First-principles data

Pd$_{6}$MgAs [P4/mmm, #123] was studied in DFT (r2SCAN), where its intraband plasma frequency equals 4.12 eV, its rms Fermi velocity ⟨v_F²⟩^(1/2) equals 3.87 ×10⁵ m/s, its bulk resistivity × electron mean free path equals 13.5 ×10⁻¹⁶ Ω m², its smallest intraband plasma frequency equals 3.98 eV, its largest principal plasma frequency equals 4.37 eV and its resistivity scaling figure of merit ρλ for the best axis equals 12.3 ×10⁻¹⁶ Ω m². Within DFT (r2SCAN), AuTiZr$_{2}$N [P4/mmm, #123] is found to have an intraband plasma frequency of 3.02 eV, an rms Fermi velocity ⟨v_F²⟩^(1/2) of 3.62 ×10⁵ m/s, a bulk resistivity × electron mean free path of 22.4 ×10⁻¹⁶ Ω m², a smallest intraband plasma frequency of 2.84 eV, a largest principal plasma frequency of 3.10 eV and a resistivity scaling figure of merit ρλ for the best axis of 21.6 ×10⁻¹⁶ Ω m². YbAgAuSi2 [I-4m2] was studied in DFT (r2SCAN), where its intraband plasma frequency equals 4.55 eV, its rms Fermi velocity ⟨v_F²⟩^(1/2) equals 6.08 ×10⁵ m/s, its bulk resistivity × electron mean free path equals 14.7 ×10⁻¹⁶ Ω m², its smallest intraband plasma frequency equals 4.32 eV, its largest principal plasma frequency equals 4.97 eV and its resistivity scaling figure of merit ρλ for the best axis equals 12.1 ×10⁻¹⁶ Ω m². RuLa$_{3}$Ba [Amm2, #38] was studied in DFT (r2SCAN), where its intraband plasma frequency equals 1.89 eV, its rms Fermi velocity ⟨v_F²⟩^(1/2) equals 2.60 ×10⁵ m/s, its bulk resistivity × electron mean free path equals 39.5 ×10⁻¹⁶ Ω m², its smallest intraband plasma frequency equals 1.76 eV, its largest principal plasma frequency equals 2.06 eV and its resistivity scaling figure of merit ρλ for the best axis equals 33.3 ×10⁻¹⁶ Ω m². Within DFT (r2SCAN), Ga$_{7}$Hf [Fm-3m, #225] is found to have an intraband plasma frequency of 6.79 eV, an rms Fermi velocity ⟨v_F²⟩^(1/2) of 9.55 ×10⁵ m/s and a bulk resistivity × electron mean free path of 11.3 ×10⁻¹⁶ Ω m². Bi$_{4}$ThAc$_{2}$La [P2/m, #10] was studied in r2SCAN+rVV10, where its intraband plasma frequency equals 2.98 eV, its rms Fermi velocity ⟨v_F²⟩^(1/2) equals 6.37 ×10⁵ m/s, its bulk resistivity × electron mean free path equals 35.4 ×10⁻¹⁶ Ω m², its smallest intraband plasma frequency equals 2.93 eV, its largest principal plasma frequency equals 3.01 eV and its resistivity scaling figure of merit ρλ for the best axis equals 34.5 ×10⁻¹⁶ Ω m². Ga$_{3}$AgPt$_{4}$Sr$_{2}$ [P-4m2, #115] was studied in DFT (r2SCAN), where its intraband plasma frequency equals 3.81 eV, its rms Fermi velocity ⟨v_F²⟩^(1/2) equals 5.09 ×10⁵ m/s, its bulk resistivity × electron mean free path equals 18.4 ×10⁻¹⁶ Ω m², its smallest intraband plasma frequency equals 3.62 eV, its largest principal plasma frequency equals 4.17 eV and its resistivity scaling figure of merit ρλ for the best axis equals 17.4 ×10⁻¹⁶ Ω m². Within DFT (r2SCAN), Ag$_{2}$YF$_{6}$ [Immm, #71] is found to have an intraband plasma frequency of 1.24 eV, an rms Fermi velocity ⟨v_F²⟩^(1/2) of 1.98 ×10⁵ m/s, a bulk resistivity × electron mean free path of 62.8 ×10⁻¹⁶ Ω m², a smallest intraband plasma frequency of 0.15 eV, a largest principal plasma frequency of 2.11 eV and a resistivity scaling figure of merit ρλ for the best axis of 21.9 ×10⁻¹⁶ Ω m². Within DFT (r2SCAN), ZnCuBa [P6$_{3}$/mmc, #194] is found to have an intraband plasma frequency of 4.88 eV, an rms Fermi velocity ⟨v_F²⟩^(1/2) of 6.19 ×10⁵ m/s, a bulk resistivity × electron mean free path of 13.8 ×10⁻¹⁶ Ω m², a smallest intraband plasma frequency of 4.15 eV, a largest principal plasma frequency of 5.21 eV and a resistivity scaling figure of merit ρλ for the best axis of 13.1 ×10⁻¹⁶ Ω m². Within DFT (r2SCAN), Sc4Rh2PdSn [R-3m] is found to have an intraband plasma frequency of 3.64 eV, an rms Fermi velocity ⟨v_F²⟩^(1/2) of 4.19 ×10⁵ m/s, a bulk resistivity × electron mean free path of 17.2 ×10⁻¹⁶ Ω m², a smallest intraband plasma frequency of 3.37 eV, a largest principal plasma frequency of 3.77 eV and a resistivity scaling figure of merit ρλ for the best axis of 15.9 ×10⁻¹⁶ Ω m². Within DFT (r2SCAN), SnAuBa$_{4}$ [C2/c, #15] is found to have an intraband plasma frequency of 1.34 eV, an rms Fermi velocity ⟨v_F²⟩^(1/2) of 2.10 ×10⁵ m/s, a bulk resistivity × electron mean free path of 66.1 ×10⁻¹⁶ Ω m², a smallest intraband plasma frequency of 0.84 eV, a largest principal plasma frequency of 1.69 eV and a resistivity scaling figure of merit ρλ for the best axis of 46.0 ×10⁻¹⁶ Ω m². Ni$_{3}$YLa [Cmcm, #63] was studied in DFT (r2SCAN), where its intraband plasma frequency equals 2.43 eV, its rms Fermi velocity ⟨v_F²⟩^(1/2) equals 2.18 ×10⁵ m/s, its bulk resistivity × electron mean free path equals 21.8 ×10⁻¹⁶ Ω m², its smallest intraband plasma frequency equals 1.56 eV, its largest principal plasma frequency equals 2.89 eV and its resistivity scaling figure of merit ρλ for the best axis equals 15.2 ×10⁻¹⁶ Ω m². BiInSr$_{2}$N [P4/mmm, #123] was studied in r2SCAN+rVV10, where its intraband plasma frequency equals 3.19 eV, its rms Fermi velocity ⟨v_F²⟩^(1/2) equals 8.35 ×10⁵ m/s, its bulk resistivity × electron mean free path equals 42.1 ×10⁻¹⁶ Ω m², its smallest intraband plasma frequency equals 2.09 eV, its largest principal plasma frequency equals 4.66 eV and its resistivity scaling figure of merit ρλ for the best axis equals 21.1 ×10⁻¹⁶ Ω m². Within DFT (r2SCAN), Zn$_{4}$PtIr$_{2}$ [Cmmm, #65] is found to have an intraband plasma frequency of 4.73 eV, an rms Fermi velocity ⟨v_F²⟩^(1/2) of 5.90 ×10⁵ m/s, a bulk resistivity × electron mean free path of 14.2 ×10⁻¹⁶ Ω m², a smallest intraband plasma frequency of 3.61 eV, a largest principal plasma frequency of 5.27 eV and a resistivity scaling figure of merit ρλ for the best axis of 11.9 ×10⁻¹⁶ Ω m². Within DFT (r2SCAN), MgPd2Sb2 [Pmmn] is found to have an intraband plasma frequency of 4.26 eV, an rms Fermi velocity ⟨v_F²⟩^(1/2) of 5.23 ×10⁵ m/s, a bulk resistivity × electron mean free path of 16.3 ×10⁻¹⁶ Ω m², a smallest intraband plasma frequency of 3.66 eV, a largest principal plasma frequency of 4.57 eV and a resistivity scaling figure of merit ρλ for the best axis of 14.4 ×10⁻¹⁶ Ω m². Within DFT (r2SCAN), Fe4AgAl5 [P4/mmm] is found to have an intraband plasma frequency of 3.42 eV, an rms Fermi velocity ⟨v_F²⟩^(1/2) of 3.78 ×10⁵ m/s, a bulk resistivity × electron mean free path of 17.2 ×10⁻¹⁶ Ω m², a smallest intraband plasma frequency of 1.88 eV, a largest principal plasma frequency of 3.97 eV and a resistivity scaling figure of merit ρλ for the best axis of 12.9 ×10⁻¹⁶ Ω m². Sn$_{3}$GaPd$_{4}$La$_{2}$ [P-4m2, #115] was studied in DFT (r2SCAN), where its intraband plasma frequency equals 4.25 eV, its rms Fermi velocity ⟨v_F²⟩^(1/2) equals 5.05 ×10⁵ m/s, its bulk resistivity × electron mean free path equals 14.9 ×10⁻¹⁶ Ω m², its smallest intraband plasma frequency equals 3.27 eV, its largest principal plasma frequency equals 4.67 eV and its resistivity scaling figure of merit ρλ for the best axis equals 12.3 ×10⁻¹⁶ Ω m². SnIn$_{2}$AgBa [I4mm, #107] was studied in DFT (r2SCAN), where its intraband plasma frequency equals 3.65 eV, its rms Fermi velocity ⟨v_F²⟩^(1/2) equals 8.01 ×10⁵ m/s, its bulk resistivity × electron mean free path equals 32.2 ×10⁻¹⁶ Ω m², its smallest intraband plasma frequency equals 1.69 eV, its largest principal plasma frequency equals 4.31 eV and its resistivity scaling figure of merit ρλ for the best axis equals 23.6 ×10⁻¹⁶ Ω m². MoV$_{4}$Sb$_{4}$ [I4/m, #87] was studied in DFT (r2SCAN), where its intraband plasma frequency equals 1.85 eV, its rms Fermi velocity ⟨v_F²⟩^(1/2) equals 1.76 ×10⁵ m/s, its bulk resistivity × electron mean free path equals 28.2 ×10⁻¹⁶ Ω m², its smallest intraband plasma frequency equals 1.42 eV, its largest principal plasma frequency equals 2.51 eV and its resistivity scaling figure of merit ρλ for the best axis equals 17.1 ×10⁻¹⁶ Ω m². Within DFT (r2SCAN), MnZr$_{3}$Sc$_{3}$Te$_{2}$ [P-62m, #189] is found to have an intraband plasma frequency of 2.28 eV, an rms Fermi velocity ⟨v_F²⟩^(1/2) of 2.71 ×10⁵ m/s, a bulk resistivity × electron mean free path of 26.8 ×10⁻¹⁶ Ω m², a smallest intraband plasma frequency of 1.61 eV, a largest principal plasma frequency of 3.23 eV and a resistivity scaling figure of merit ρλ for the best axis of 13.8 ×10⁻¹⁶ Ω m². MgCu2Au8 [C2/m] was studied in DFT (r2SCAN), where its intraband plasma frequency equals 7.15 eV, its rms Fermi velocity ⟨v_F²⟩^(1/2) equals 10.7 ×10⁵ m/s, its bulk resistivity × electron mean free path equals 10.7 ×10⁻¹⁶ Ω m², its smallest intraband plasma frequency equals 6.94 eV, its largest principal plasma frequency equals 7.49 eV and its resistivity scaling figure of merit ρλ for the best axis equals 9.97 ×10⁻¹⁶ Ω m². Within DFT (r2SCAN), AuZr$_{3}$C$_{2}$ [P6$_{3}$/mmc, #194] is found to have an intraband plasma frequency of 3.48 eV, an rms Fermi velocity ⟨v_F²⟩^(1/2) of 3.84 ×10⁵ m/s, a bulk resistivity × electron mean free path of 17.9 ×10⁻¹⁶ Ω m², a smallest intraband plasma frequency of 2.37 eV, a largest principal plasma frequency of 3.92 eV and a resistivity scaling figure of merit ρλ for the best axis of 14.9 ×10⁻¹⁶ Ω m². Within DFT (r2SCAN), Rh$_{3}$MgLa$_{2}$Sb$_{4}$ [P-4m2, #115] is found to have an intraband plasma frequency of 3.70 eV, an rms Fermi velocity ⟨v_F²⟩^(1/2) of 5.74 ×10⁵ m/s, a bulk resistivity × electron mean free path of 21.6 ×10⁻¹⁶ Ω m², a smallest intraband plasma frequency of 2.44 eV, a largest principal plasma frequency of 4.18 eV and a resistivity scaling figure of merit ρλ for the best axis of 17.5 ×10⁻¹⁶ Ω m². Within DFT (r2SCAN), W$_{3}$Ta [Fm-3m, #225] is found to have an intraband plasma frequency of 6.94 eV, an rms Fermi velocity ⟨v_F²⟩^(1/2) of 8.44 ×10⁵ m/s and a bulk resistivity × electron mean free path of 9.80 ×10⁻¹⁶ Ω m². CuPt$_{5}$Y$_{6}$ [Immm, #71] was studied in DFT (r2SCAN), where its intraband plasma frequency equals 5.21 eV, its rms Fermi velocity ⟨v_F²⟩^(1/2) equals 6.21 ×10⁵ m/s, its bulk resistivity × electron mean free path equals 11.8 ×10⁻¹⁶ Ω m², its smallest intraband plasma frequency equals 4.75 eV, its largest principal plasma frequency equals 5.50 eV and its resistivity scaling figure of merit ρλ for the best axis equals 10.7 ×10⁻¹⁶ Ω m². Within DFT (r2SCAN), Au$_{5}$Ba$_{2}$Ge$_{2}$ [P4/mmm, #123] is found to have an intraband plasma frequency of 4.48 eV, an rms Fermi velocity ⟨v_F²⟩^(1/2) of 7.61 ×10⁵ m/s, a bulk resistivity × electron mean free path of 21.2 ×10⁻¹⁶ Ω m², a smallest intraband plasma frequency of 2.51 eV, a largest principal plasma frequency of 5.19 eV and a resistivity scaling figure of merit ρλ for the best axis of 16.6 ×10⁻¹⁶ Ω m². Pd$_{6}$CrSb [P4/mmm, #123] was studied in DFT (r2SCAN), where its intraband plasma frequency equals 3.21 eV, its rms Fermi velocity ⟨v_F²⟩^(1/2) equals 2.96 ×10⁵ m/s, its bulk resistivity × electron mean free path equals 16.2 ×10⁻¹⁶ Ω m², its smallest intraband plasma frequency equals 2.98 eV, its largest principal plasma frequency equals 3.63 eV and its resistivity scaling figure of merit ρλ for the best axis equals 12.6 ×10⁻¹⁶ Ω m². Pd3IrTe8 [C2/m] was studied in r2SCAN+rVV10, where its intraband plasma frequency equals 3.56 eV, its rms Fermi velocity ⟨v_F²⟩^(1/2) equals 6.25 ×10⁵ m/s, its bulk resistivity × electron mean free path equals 27.0 ×10⁻¹⁶ Ω m², its smallest intraband plasma frequency equals 2.94 eV, its largest principal plasma frequency equals 4.02 eV and its resistivity scaling figure of merit ρλ for the best axis equals 22.7 ×10⁻¹⁶ Ω m². ScTaRh6 [Fm-3m] was studied in DFT (r2SCAN), where its intraband plasma frequency equals 6.05 eV, its rms Fermi velocity ⟨v_F²⟩^(1/2) equals 6.03 ×10⁵ m/s and its bulk resistivity × electron mean free path equals 8.60 ×10⁻¹⁶ Ω m². PtLuP [P-6m2, #187] was studied in DFT (r2SCAN), where its intraband plasma frequency equals 4.64 eV, its rms Fermi velocity ⟨v_F²⟩^(1/2) equals 6.81 ×10⁵ m/s, its bulk resistivity × electron mean free path equals 16.4 ×10⁻¹⁶ Ω m², its smallest intraband plasma frequency equals 4.56 eV, its largest principal plasma frequency equals 4.78 eV and its resistivity scaling figure of merit ρλ for the best axis equals 14.3 ×10⁻¹⁶ Ω m². Within DFT (r2SCAN), AlPt$_{4}$Sc$_{5}$ [P4/mmm, #123] is found to have an intraband plasma frequency of 5.52 eV, an rms Fermi velocity ⟨v_F²⟩^(1/2) of 6.10 ×10⁵ m/s, a bulk resistivity × electron mean free path of 10.7 ×10⁻¹⁶ Ω m², a smallest intraband plasma frequency of 4.42 eV, a largest principal plasma frequency of 5.99 eV and a resistivity scaling figure of merit ρλ for the best axis of 9.54 ×10⁻¹⁶ Ω m². InRhY$_{4}$ [F-43m, #216] was studied in DFT (r2SCAN), where its intraband plasma frequency equals 1.13 eV, its rms Fermi velocity ⟨v_F²⟩^(1/2) equals 1.69 ×10⁵ m/s and its bulk resistivity × electron mean free path equals 71.1 ×10⁻¹⁶ Ω m².